Calculated properties

At the r2SCAN+rVV10 level, ordered Mg0.25Hg0.75Te [P-43m] shows a principal EFG component V_zz at the Mg site of 0.00 ×10²¹ V/m², a principal EFG component V_zz at the Te site of -17.5 ×10²¹ V/m² and a (V_xx − V_yy)/V_zz at the Te site of 0.00.
According to r2SCAN+rVV10, AgBiSe2 [R-3m] has a principal EFG component V_zz at the Ag site of -19.8 ×10²¹ V/m², a (V_xx − V_yy)/V_zz at the Ag site of 0.00, a principal EFG component V_zz at the Bi site of 2.16 ×10²¹ V/m², a (V_xx − V_yy)/V_zz at the Bi site of 0.00, a size of the Bi NMR quadrupolar coupling C_Q of 22.0 MHz and a frequency of the uppermost Bi NQR line of 3.67 MHz.